PrLuSe3 [Cmcm] by PBEsol → cell volume V 508.0 Å³, number of atoms in the cell 20